DFT results

[r²SCAN] PtAuInBi [No. 25]: net spin moment = 0.00 μB per atom
[r²SCAN] SrCuScSe3 [No. 11]: elastic constant C44 = 30.3 GPa, elastic constant C55 = 28.3 GPa, elastic constant C66 = 42.9 GPa, elastic constant C15 = -5.3 GPa, elastic constant C25 = -1.2 GPa, elastic constant C35 = 4.6 GPa
[RS-DDH] AlBN2 [No. 6], under uniaxial strain of +1% in the [100] direction: calculated E_gap = 3.32 eV
[r²SCAN] MnFe3Co3 [No. 42], under uniaxial strain of -1.2% in the [010] direction: first-shell Co bond distance (max.) = 2.497 Å, mean transverse strain ε_trans = 0.281 %